Simulation summary

rubidium cerium bismuth telluride Rb3Ce2BiTe6 (space group C2/m)
functional: r2SCAN+rVV10
net moment: 0.17 μB per atom

Ti2V2Co intermetallic (space group I4/mmm)
functional: r²SCAN
remark: the magnetic order is undecided
net moment: 0.00 μB per atom

vanadium gallium tin carbide V4GaSnC2 (space group P-6m2)
functional: r²SCAN
remark: the magnetic order is undecided
net moment: 0.00 μB per atom

Hf2TaFe3 intermetallic (space group P4/mmm)
functional: r²SCAN
net moment: 0.00 μB per atom

Mo2Ni8Pd intermetallic (space group C2/m)
functional: r²SCAN
net moment: 0.35 μB per atom

Y3BiSe (space group Pnma)
functional: r2SCAN+rVV10
net moment: 0.00 μB per atom

LiAgRhF6 (space group P-31c)
functional: r²SCAN
net moment: 0.11 μB per atom

delta-TiH2 (space group Fm-3m)
functional: HSE06+D3
net moment: 0.11 μB per atom

PdNi2Al (space group P4/mmm)
functional: r2SCAN+SOC
net moment: 0.21 μB per atom

zinc manganese bromide Zn2MnBr6 (space group Ibam)
functional: r2SCAN+U+rVV10
net moment: 0.00 μB per atom

CdCr2VO6 (space group R3), R3 order with 75% unlike pairs
functional: r²SCAN
net moment: 0.70 μB per atom

Eu7Cl2F12 (space group P-6)
functional: r²SCAN
net moment: 2.33 μB per atom